{"formula": "CuSr", "sg": "P63/mmc, no. 194", "case": "wavelength: 555, thickness: 10", "xc": "PBEsol", "minimum plasma frequency over polarization directions [eV]": 3.67, "plasma frequency anisotropy ω_p,mid/ω_p,max along the principal axes": 0.93, "reflectance at 555 nm [%]": 59, "negative of the ratio of the real to the imaginary part of the permittivity at 555 nm": 1.04, "lightness L*": 82, "CIELAB red–green component": 5}
{"formula": "MgZnO2", "sg": "P3m1", "case": "+1% uniaxial strain along [0001]", "xc": "PBE", "elastic strain energy [meV/atom]": 0.428, "axial stress under uniaxial loading (tensile positive) [GPa]": 1.086}